Q: What does PBEsol+DMFT give for PdZnO2 [R-3m, no. 166]?
A: The Sommerfeld coefficient γ is 6.760 mJ/(mol K²).

Q: What does PBEsol+DMFT give for Ti6CrNi5 [Cmmm, no. 65]?
A: The Sommerfeld coefficient γ is 41.04 mJ/(mol K²).

Q: What does PBEsol+DMFT give for ordered Mo0.5W1.5Nb [P4/mmm, no. 123]?
A: The Sommerfeld coefficient γ is 2.976 mJ/(mol K²).

Task: estimate the PBEsol+DMFT result for CsNbCl3 [P6_3/mmc, no. 194].
Answer: Sommerfeld coefficient γ 8.875 mJ/(mol K²)

Task: estimate the PBEsol+DMFT result for VFeCoAl [F-43m, no. 216].
Answer: Sommerfeld coefficient γ 24.696 mJ/(mol K²)

Task: estimate the PBEsol+DMFT result for Mn2CoSi3 [Cmmm, no. 65] (remark: not the ground state).
Answer: Sommerfeld coefficient γ 42.786 mJ/(mol K²)

Q: What does PBEsol+DMFT give for V3Pd6CuAg2 [Cmmm, no. 65]?
A: The Sommerfeld coefficient γ is 35.87 mJ/(mol K²).

Q: What does PBEsol+DMFT give for Ti2NbIn [Fm-3m]?
A: The Sommerfeld coefficient γ is 9.364 mJ/(mol K²).

Task: estimate the PBEsol+DMFT result for Nb2TiGe2 [P4/mbm, no. 127].
Answer: Sommerfeld coefficient γ 3.955 mJ/(mol K²)

Q: What does PBEsol+DMFT give for Ta2CrMn2Fe [C2/m, no. 12]?
A: The Sommerfeld coefficient γ is 60.12 mJ/(mol K²).

Task: estimate the PBEsol+DMFT result for the Co5Te6(10-11) surface [R-3, no. 148] (10.8 Å thin film).
Answer: Sommerfeld coefficient γ 43.69 mJ/(mol K²)

Task: estimate the PBEsol+DMFT result for Pr2Ni2ON3 [Fmmm].
Answer: Sommerfeld coefficient γ 11.976 mJ/(mol K²)

Task: estimate the PBEsol+DMFT result for Pd3Si4 [C2/m, no. 12] (ε_biax = +3% in the (100) plane).
Answer: Sommerfeld coefficient γ 5.390 mJ/(mol K²)

Q: What does PBEsol+DMFT give for Mn2C [I4/mcm, no. 140] (cell parameters taken from Mn2B)?
A: The Sommerfeld coefficient γ is 19.143 mJ/(mol K²).

Q: What does PBEsol+DMFT give for dicobalt carbide (Co2C) [P-31m, no. 162] (cell parameters taken from Co2N)?
A: The Sommerfeld coefficient γ is 10.185 mJ/(mol K²).

Task: estimate the PBEsol+DMFT result for NbBSe [R-3m].
Answer: Sommerfeld coefficient γ 1.764 mJ/(mol K²)